Calculations on trigonal Al₃As₃B₅N₅ (P3m1) with mBEEF yield a conventional cell volume of 176.0 Å³ and a number of atoms in the cell of 16. With PET-OMAD-S (machine-learned potential), we obtain for hexagonal dipotassium peroxide (P6̄2m) a unit cell volume of 212.0 Å³ and a number of atoms in the cell of 12. Calculations on BiRuTe (P21/c) with r²SCAN yield a volume of the conventional unit cell (Z = 4) of 283.4 Å³ and a volume per atom of 23.62 Å³. Calculations on rhombohedral arsenic with r2SCAN+rVV10 yield a unit cell volume (hexagonal axes, 6 atoms) of 131.6 Å³. With LDA, we obtain for triclinic LiSe₈ (P1̄) a unit cell volume of 211.6 Å³, a number of atoms in the cell of 9 and a volume per atom of 23.51 Å³. With r²SCAN, we obtain for SnCSi3 (Cm) a unit cell volume of 359.1 Å³, a number of formula units Z of 4 and a volume per atom of 17.95 Å³. Calculations on monoclinic Ni₂O₅Zn₂ (Pc) with r2SCAN+U yield a conventional cell volume of 372.2 Å³ and a number of atoms in the cell of 36. Calculations on hexagonal Fe₂GeSn (P6/mmm) with r²SCAN yield a cell volume V of 393.1 Å³ and a number of formula units Z of 6. With r²SCAN, we obtain for TaV2B6 (P6/mmm) a unit cell volume of 74.52 Å³ and a number of atoms in the cell of 9. Calculations on orthorhombic niobium disilicide (Cmcm) with HSE yield a unit-cell volume of 177.8 Å³ and a number of formula units Z of 4. Calculations on hexagonal hafnium mononitride (P6₃/mmc) with WC yield a unit cell volume of 45.89 Å³, a number of formula units Z of 2 and a volume per atom of 11.47 Å³. With GGA-PBEsol, we obtain for cubic CaMg₄Sc (F4̄3m) a unit cell volume of 601.5 Å³, a number of atoms in the cell of 24 and a volume per atom of 25.06 Å³. Calculations on monoclinic Li₄MgO₆Po (C2) with r²SCAN yield a cell volume (Z = 2) of 233.5 Å³ and a volume per atom of 9.730 Å³. Calculations on antiperovskite NSbSr₃ (Pm3̄m) with HSE yield a cell volume V of 138.9 Å³ and a number of formula units Z of 1. With r2SCAN+D3(BJ), we obtain for triclinic C₁₀H₁₂O₈ (P1̄) a unit cell volume of 282.4 Å³ and a number of atoms in the cell of 30. Calculations on triclinic CoCu₄Pt₃ (P1̄) with r²SCAN yield a unit cell volume of 105.5 Å³ and a number of atoms in the cell of 8.